tetragonal Cu₂MnPt (100) (No. 139), 3.7 Å thick
functional: r2SCAN+rVV10
remark: doubtful
density of states within about 0.2 eV of the Fermi level: 0.351 states/eV per atom
spin polarisation near the Fermi level: 4.54 %

Ba2ScO4 (I4/mmm)
functional: DFT (r2SCAN)
net magnetic moment: 0.1 μB per atom

triclinic Al₂Cu₈Zn (No. 2)
functional: DFT (r2SCAN)
width of hyperbolic range: 0.00 eV
mean interband ε2 from 800 to 2500 nm: 11

RbLiZnO2 (I-4m2), (001) surface
functional: r2SCAN+rVV10
remark: may be polar
surface energy: 1.7 J/m²

Ni6AuZn2 (C2/m)
functional: DFT (r2SCAN)
log moment slope with log volume: 3.10
hydrostatic bulk modulus: 181 GPa

Pt2TiO6 (Pnnm), temperature: 300
functional: Boltzmann equation in PET-MAD, on a structure that the potential relaxed and DFT didn't
mean lattice thermal conductivity at 300 K by the Boltzmann equation in a learned potential: 21.85 W/(m K)
lattice thermal conductivity in its best direction at 300 K by the Boltzmann equation in a learned potential: 35.87 W/(m K)
lattice thermal conductivity in its worst direction at 300 K by the Boltzmann equation in a learned potential: 13.19 W/(m K)
ratio of the best direction's lattice thermal conductivity to the worst's at 300 K by the Boltzmann equation in a learned potential: 2.72
mean lattice thermal conductivity with one isotope of each element at 300 K by the Boltzmann equation in a learned potential: 21.99 W/(m K)
mean width of the phonons, as a share of their frequency, at 300 K by the Boltzmann equation in a learned potential: 2.13 %

trigonal C₂NV₆ (No. 164)
functional: DFT (r2SCAN)
reflectance (450 nm): 56 %
reflectance (550 nm): 57 %
reflectance (633 nm): 57 %
reflectance (650 nm): 57 %

MnSn3 (P-1)
functional: DFT (r2SCAN)
theoretical band gap: 0.0 eV

TlBiS₂ (011̄2)/Ge (100) interface
functional: r2SCAN+rVV10
shortest distance across: 2.33 Å

orthorhombic Al₂NiPt₃ (No. 65)
functional: DFT (r2SCAN)
field gradient Vzz (Ni): 1.51 ×10²¹ V/m²
field gradient's asymmetry (Ni): 0.59
quadrupole coupling size (Ni): 5.90 MHz
highest NQR line (Ni): 3.11 MHz
field gradient Vzz (Al): -0.55 ×10²¹ V/m²
field gradient's asymmetry (Al): 0.05

tetragonal CaLa₂MgNi (No. 123)
functional: DFT (r2SCAN)
interband ε2 (3 eV): 8.1
interband ε2 (5 eV): 4.2

monoclinic Ba₃O₆Ru (No. 14)
functional: hybrid DFT (HSE06)
theoretical band gap: 1.4 eV

AlB2-type B₂V (No. 191)
functional: DFT (r2SCAN)
elastic constant (C11): 719 GPa
elastic constant (C12): 123 GPa
elastic constant (C13): 125 GPa
elastic constant (C33): 514 GPa
elastic constant (C44): 235 GPa

orthorhombic In₆Mg₅Zn (No. 71)
functional: DFT (r2SCAN)
resistivity times mean free path along worst axis: 11.0 ×10⁻¹⁶ Ω m²

hexagonal ArHgXe₃₄ (No. 187)
functional: rev-vdW-DF2
net magnetic moment: 0.0 μB per atom

triclinic Ga₂STe₃Zn (No. 1), for T = 300 K
functional: r2SCAN+rVV10
lattice thermal conductivity (a): 6.6 W/(m K)
lattice thermal conductivity (b): 6.5 W/(m K)
lattice thermal conductivity (c): 7.5 W/(m K)

rhombohedral BGdO₃ (No. 167)
functional: DFT (r2SCAN)
formation energy: -3.3 eV per atom

rhombohedral GaNiPdSr (No. 160)
functional: DFT (r2SCAN)
field gradient Vzz (Ga): 10.7 ×10²¹ V/m²
field gradient's asymmetry (Ga): 0.00
quadrupole coupling size (Ga): 44.2 MHz
highest NQR line (Ga): 22.1 MHz

orthorhombic CaO₈TeZr₂ (No. 65), Te_Zr
functional: r2SCAN with HSE06 band edges
remark: further charges may be stable
zero phonon line (electron capture at charge +1): 2.18 eV
relaxation energy (electron capture at charge +1): 1.11 eV
mean phonon energy (electron capture at charge +1): 64 meV
lower bound on the Huang Rhys factor (electron capture at charge +1): 17.3
classical barrier to nonradiative capture (electron capture at charge +1): 0.25 eV
emission peak if radiative (electron capture at charge +1): 1.06 eV

orthorhombic MgMoRh₂ (No. 65)
functional: DFT (r2SCAN)
volume: 15 Å³ per atom

AgCuS (010)/CuBS₂ (110) interface
functional: r2SCAN+rVV10
work of separation: 0.56 J/m²
shortest distance across: 1.92 Å
interface dipole: 0.60 eV

cubic ordered GaAs₀.₈₇₅P₀.₁₂₅ (100) (No. 216), terminated by a half layer of Ga over As₃P, from the bulk band edges
functional: DFT (r2SCAN)
surface ionization energy: 4.8 eV

LaBiCu2O2Se2 (P4mm), Se vacancy, site 1a at 0 0 0.48
functional: hybrid DFT (HSE06)
remark: further charges may be stable
transition level above valence band (+2/0): 0.70 eV
transition level below conduction band (+2/0): 0.31 eV

Na2TlSbF6 (R3)
functional: DFT (r2SCAN)
nearest neighbours (Sb–F): 2.05 Å
nearest neighbours (Na–F): 2.22 Å
nearest neighbours (Tl–F): 2.68 Å

interface between Cu (111) and Pb-terminated PbTiO₃ (100) (tetragonal perovskite structure)
functional: r2SCAN+rVV10 with HSE06 band edges
electron barrier: 1.22 eV

Zr2Co (I4/mcm)
functional: DFT (r2SCAN)
resistivity times mean free path along worst axis: 19.1 ×10⁻¹⁶ Ω m²

monoclinic NiPtZr₂ (No. 11)
functional: DFT (r2SCAN)
nearest neighbours (Zr–Ni): 2.70 Å
nearest neighbours (Ni–Pt): 2.75 Å

CrPd6Sb (P4/mmm)
functional: DFT (r2SCAN)
resistivity times mean free path along worst axis: 18.9 ×10⁻¹⁶ Ω m²

tetragonal AcN₅Pa₂Zn (No. 140)
functional: DFT (r2SCAN)
electron mass (in the ab plane): 0.68 m_e
electron mass (along c): 3.9 m_e

tetragonal CaHfPd₆ (No. 123)
functional: DFT (r2SCAN)
states at the Fermi level: 0.41 per eV per atom

hexagonal CoSe₂Ti₆ (No. 189)
functional: DFT-PBEsol
theoretical band gap: 0.0 eV

monoclinic Cs₂PaPb₂S₆ (No. 12)
functional: r2SCAN+rVV10
electrons per atom (filled shells, Pa 5f): 1.6
band centre from the Fermi level (filled shells, Pa 5f): -1.27 eV
electrons per atom (filled shells, S 3p): 4.6
band centre from the Fermi level (filled shells, S 3p): -1.79 eV